Computed values

tetragonal Ni2 Sr1 Ti1 (space group P4/mmm) by r²SCAN -> ρλ along the worst axis 23.0 ×10⁻¹⁶ Ω m²
Ti6O (space group P-31m) by r²SCAN -> ρλ along the worst axis 26.2 ×10⁻¹⁶ Ω m²
BiIrO4 (space group P21/c) by r²SCAN -> ρλ along the worst axis 75.3 ×10⁻¹⁶ Ω m²
tetragonal Ag5 Cl8 Cu1 (space group I-4) by r²SCAN+U+rVV10 -> ρλ along the worst axis 107 ×10⁻¹⁶ Ω m², spin polarization P of the electric current -36 %